Simulation summary

Formula & Space group & System & Functional & Remark & Average electron effective mass [m_0] \\
\hline
CdZnIn$_4$O$_8$ & #160 & - & r2SCAN meta-GGA & - & 0.20 \\
CaPbI$_4$ & #12 & - & r²SCAN+rVV10 & - & 0.48 \\
Ag$_5$ClF$_4$ & #87 & - & r2SCAN meta-GGA & - & 0.39 \\
SrHgPaBr6 & P-31c & - & r²SCAN+rVV10 & - & 25.00 \\
C2H6N2O & P21/c & - & r²SCAN+rVV10 & - & 0.95 \\
AlOCl & #29 & - & r²SCAN+rVV10 & - & 0.50 \\
KCuMnCl6 & C2 & - & r²SCAN+U+rVV10 & - & 6.60 \\
C$_8$H$_7$BrO$_2$ & #2 & -2% biaxial strain in the (001) plane & rVV10 & doubtful & 6.15 \\
Cs$_3$Bi$_3$Te$_2$SSe$_3$ & #8 & - & PBEsol+D3 & - & 0.17 \\
Ba$_3$SiN$_3$H & #64 & - & r2SCAN meta-GGA & - & 1.80 \\
Pb$_2$ZrO$_2$Se$_2$ & #139 & +2% uniaxial strain along [110] & DFT (PBEsol) & - & 0.25 \\
PbSO3 & P21/m & +3.6% shear strain between [010] and [100] & DFT (PBEsol) & - & 0.71 \\